Simulation summary

We ran GW (G₀W₀@r²SCAN) on TaHoO4 (P2/c, No. 13) (remark: 4f levels left out) and found that its theoretical band gap is 6.31 eV. We ran r²SCAN0 on SnCdNa2S4 (C2, No. 5) (at the r2SCAN+rVV10 geometry) and found that its theoretical band gap is 3.92 eV. We ran r²SCANh on HgIn16Ge7S32 (C2/m) and found that its theoretical band gap is 1.46 eV. When CrAsSe3 (Pnma) is calculated with r²SCAN+rVV10, the theoretical band gap is 0.58 eV. When TlMnF4·H2O (C2/c, No. 15) is calculated with HSE06, the theoretical band gap is 3.53 eV. We ran HSE06 on BeRbAsO4 (Pna2_1, No. 33) and found that its theoretical band gap is 6.02 eV. When WSeTe (C2/m) (-2% biaxial strain in the (100) plane) is calculated with HSE06+D3(BJ), the theoretical band gap is 0.00 eV. When NbZrBa2O6 (P-3, No. 147) is calculated with DD-r²SCANH with spin-orbit coupling, the theoretical band gap is 2.05 eV. When PbAlO3 (P-31m, No. 162) is calculated with HSE06, the theoretical band gap is 1.21 eV. When Ge3Se4 (C2/m, No. 12) (under biaxial strain of +1.6% in the (010) plane) is calculated with HSE06, the theoretical band gap is 0.00 eV. When Ge5S2Se8 (C2/m, No. 12) is calculated with rev-vdW-DF2, the theoretical band gap is 0.00 eV. When C4H8Cl4N3O2P3 (Cc) is calculated with HSE06, the theoretical band gap is 5.78 eV.